When negative charge carriers (e⁻) in Sr4Al6O12(SO4) (I-43m, cubic) is calculated with HSE06 + SOC, the thermopower at room temperature for a doping level of 1e+18 cm⁻³ is -405 uV/K, the thermopower at room temperature for a doping level of 1e+19 cm⁻³ is -214 uV/K and the thermopower at room temperature for a doping level of 1e+20 cm⁻³ is -69 uV/K.